Simulation summary

compound & symmetry & functional & remark & magnetic moment [μB per formula unit] \\
\hline
Dy2GeCl2 & No. 166 & HSE06+D3 & 4f moments left out & 0.00 \\
Ni3Cu & No. 221 & r²SCAN & - & 1.71 \\